Crystal	Space group	Functional	Result
Li₄CuCl₅	R3m	DFT-r2SCAN	conventional cell volume (hexagonal axes) 599.2 Å³; number of atoms in the cell 30
Ta₄NiH₅	F222	DFT-r2SCAN	unit-cell volume 382.8 Å³; number of atoms in the cell 40
Zr2N2Se	P63/mmc	DFT-r2SCAN	cell volume V (Z = 2) 153.2 Å³
ZrNi₆Al	P4/mmm	EAM (force field)	unit-cell volume 99.86 Å³; number of atoms in the cell 8
BaAl₂Se₂Te₂	Cccm	DFT-PBEsol	conventional cell volume (28 atoms) 877.1 Å³
Cs₂TbHoS₄	P3̄m1	r²SCAN+rVV10	cell volume V (8 atoms) 227.6 Å³
BaGa₂Se₄	Cccm	DFT (LDA)	unit-cell volume 762.0 Å³; number of atoms in the cell 28
Ba₇Cu₂₄MgO₃₂	Cm	r²SCAN+U	volume of the unit cell 1853 Å³; number of formula units Z 2; volume per atom 14.48 Å³
Ir2CoGe4	C2/m	SevenNet-l3i5 (machine-learned potential)	unit-cell volume (Z = 2) 230.8 Å³; volume per atom 16.49 Å³
K₂TeS₂	Cmc2₁	r²SCAN+rVV10	conventional cell volume (Z = 4) 573.4 Å³
Sc₄SeS₅	Cm	DFT-r2SCAN	conventional cell volume 435.2 Å³; number of formula units Z 2
MgZnSeS	P1	DFT (LDA)	volume of the unit cell 172.5 Å³; number of formula units Z 2; volume per atom 21.57 Å³
InAlS₂	Fdd2	DFT-PBE	volume of the unit cell 817.3 Å³; number of formula units Z 8
Si₇C	P4̄m2	Tersoff (force field)	volume of the unit cell 137.0 Å³; number of atoms in the cell 8
AgIn(HPO₄)₂	P2₁/c	DFT-r2SCAN	unit-cell volume (Z = 4) 641.8 Å³
cubic niobium(IV) carbide	-	DFT-PBE	unit cell volume 90.09 Å³; number of formula units Z 4
La₂AlSn₈	P4/mmm	DFT-r2SCAN	unit-cell volume 301.0 Å³; number of atoms in the cell 11
AcBiO₂Se	Cm	DFT-r2SCAN	volume of the unit cell 211.8 Å³; number of atoms in the cell 10
Hf₃NbN	Pm3̄m	TM	volume of the conventional unit cell (Z = 1) 86.49 Å³
Al₄GeO₈	C2/m	MACE-MPA-0+D3(BJ) (machine-learned potential)	conventional cell volume (Z = 2) 260.4 Å³
RbSmTe₂	R3̄m	DFT-PBEsol	cell volume (hexagonal axes, Z = 3) 445.3 Å³
LaYMo₂N₆	Pm	PET-OMAD-S (machine-learned potential)	cell volume (Z = 1) 158.5 Å³
4H diamond (carbon)	-	DFT-r2SCAN	cell volume (8 atoms) 45.28 Å³; volume per atom 5.661 Å³
Sn3SiO8	Immm	rigid-ion Morse (force field)	unit-cell volume (24 atoms) 265.4 Å³
Au2AgSi	R-3m	DFT-HSE06	unit cell volume (hexagonal axes) 203.2 Å³; number of formula units Z 3
CsK₃I₄	Pm3̄m	DFT-PBEsol	unit cell volume 377.5 Å³; number of formula units Z 1
CsTa₄Si₈N₁₆	P6̄m2	r²SCAN+rVV10	unit cell volume (29 atoms) 381.6 Å³
vanadium tetraphosphide	C2/c	PET-OMat-S (machine-learned potential)	unit cell volume 315.6 Å³; number of formula units Z 4
BaAl₄	Imma	DFT-r2SCAN	unit cell volume 475.6 Å³; number of atoms in the cell 20
1T'-phase tungsten disulphide	P2₁/m	r²SCAN+rVV10	cell volume V 111.4 Å³; number of formula units Z 2
AgHg₂BS₄	I4̄	DFT-HSE06	unit cell volume 333.0 Å³; number of atoms in the cell 16
cubic perovskite barium plumbate	-	vdW-DF-C09	unit cell volume (5 atoms) 80.17 Å³